Simulation summary

## cubic YP(100)/orthorhombic PbBi2S4(001) interface
r2SCAN+rVV10 results
minimum distance across the interface d_min: 2.75 Å

## hexagonal Ti2AlC(0001)/hexagonal Li3As(0001) interface
r2SCAN+rVV10 results
minimum distance across the interface d_min: 2.55 Å
interface dipole potential step ΔV: 2.69 eV

## γ′-Cu3Al(001)/tetragonal NbP(001) interface
r2SCAN+rVV10 results
minimum distance across the interface d_min: 2.48 Å

## fcc Co(110)/cubic PbSe(110) interface
r2SCAN+rVV10 results
minimum distance across the interface d_min: 2.42 Å

## monoclinic TaAs2(20-1)/cubic PrN(100) interface
r2SCAN+rVV10 results
minimum distance across the interface d_min: 1.83 Å
interface dipole potential step ΔV: 2.25 eV

## P63/mmc Mo2GaC(0001) on Cmc21 Si2N2O(110)
r2SCAN+rVV10 results
minimum distance across the interface d_min: 2.10 Å
interface dipole potential step ΔV: -0.0700 eV

## tetragonal Mn2Au(001)/tetragonal Y2Ge2O7(001) interface
r2SCAN+rVV10 results
minimum distance across the interface d_min: 1.84 Å

## bcc V(100)/4H SiC(10-10) interface
r2SCAN+rVV10 results
minimum distance across the interface d_min: 2.07 Å
interface dipole potential step ΔV: -0.890 eV